Computed values

Crystal, Space group, System, Functional, "Mean width of the phonons, as a share of their frequency, at 300 K by the Boltzmann equation in r2SCAN+U [%]", Share of the lattice thermal conductivity that is tunnelling between modes at 300 K by the Boltzmann equation in r2SCAN+U [%]
FeAlF6, R-3, temperature: 300, Boltzmann equation in r²SCAN+U, 1.80, 4.00